Simulation summary

According to r²SCAN+U, Ge2 K1 O9 V3 (P63/mmc) has a shortest Ge–O bond length of 1.74 Å, a shortest V–O bond length of 1.94 Å and a shortest K–O bond length of 2.82 Å. According to DFT (r2SCAN), Ca3 Cu4 Mg7 (C2/m) has a shortest Mg–Cu bond length of 2.69 Å and a shortest Ca–Cu bond length of 3.09 Å. At the DFT (r2SCAN) level, BiGeSbO6 (P312) shows a shortest Ge–O bond length of 1.90 Å, a shortest Sb–O bond length of 1.98 Å and a shortest Bi–O bond length of 2.39 Å. According to DFT (r2SCAN), Mo2 Ta3 (R-3m) has a shortest Ta–Mo bond length of 2.74 Å. According to DFT (r2SCAN), Ge1 Si2 Ti6 (P-62m) has a shortest Ti–Ge bond length of 2.51 Å and a shortest Ti–Si bond length of 2.57 Å. According to DFT (r2SCAN), YZrIr (P-62m) has a shortest Zr–Ir bond length of 2.66 Å and a shortest Y–Ir bond length of 2.94 Å.